[HSE06] SrSO4 (space group P21/c): unit cell volume = 314.9 Å³, number of atoms in the cell = 24
[PBEsol] cubic double perovskite Ba2ZnWO6: unit cell volume = 529.3 Å³, number of atoms in the cell = 40
[PBE] SnP (space group I4mm): unit cell volume = 91.18 Å³, number of formula units Z = 2
[PET-OMAD-S (machine-learned potential)] Al7InSb7As (space group Cm): unit cell volume = 924.2 Å³, number of formula units Z = 2
[LDA] TiO2-B: unit cell volume = 277.0 Å³, number of formula units Z = 8
[r²SCAN] Sc5Zr2TiN8 (space group I4/mmm): unit cell volume = 360.6 Å³, number of formula units Z = 2
[PBE0] Ba3Br2F4 (space group I4/mmm): unit cell volume = 426.2 Å³, number of formula units Z = 2
[vdW-DF3-opt2] WSn2S5Se (space group P3m1): unit cell volume = 194.0 Å³, number of formula units Z = 1